First-principles data

cubic SnSe2 [Fd-3m] was studied in r2SCAN+rVV10, where its phonon free energy at 50 K equals 25 meV atom⁻¹, its phonon free energy at 100 K equals 20 meV atom⁻¹, its phonon free energy at 200 K equals -4 meV atom⁻¹, its phonon free energy at 298 K equals -38 meV atom⁻¹, its phonon free energy at 600 K equals -188 meV atom⁻¹ and its phonon free energy at 1000 K equals -446 meV atom⁻¹.

Within DFT-r2SCAN, Sc2IrO5 [P1] is found to have a magnetic moment of 0.00 μB/atom.

monoclinic Rb3Mn2S4 [C2/c] was studied in r2SCAN+rVV10, where its cell volume per atom equals 27.8 Å³ per atom.

Within DFT-PBEsol, monoclinic RhPt3Bi8 [P2/m] is found to have a resistivity of a square wire of width 8 nm at room temperature of 37.1 μΩ cm.